According to DFT-r2SCAN, Y3Ni2Sn3 (No. 63) has a formation enthalpy of -0.74 eV/atom.
At the r²SCAN+rVV10 level, Au2Se3 (No. 15) shows a ΔE_hull of 91 meV/atom, a cohesive energy per atom of 3.13 eV/atom, a D_calc of 8.53 g/cc and an E_form (SOC) of 0.011 eV/atom. When Au2Se3 (amorphous) is measured, the density is 4.65 g/cm³.
At the DFT-r2SCAN level, Na5CuN2 (No. 139) (pressure: 4 GPa) shows an a-axis length of 6.430 angstrom, a lattice parameter c of 7.993 angstrom, a D_calc of 2.075 g/cc, a mean nearest-neighbour (NN) spacing of 2.095 angstrom, a minimum first-shell distance around Na of 2.176 angstrom and a longest Na–neighbour distance in the first coordination sphere of 2.280 angstrom.
According to DFT-r2SCAN, the (101) surface plane of Fe5Ge2B (No. 140) has an electron work function of 4.54 eV.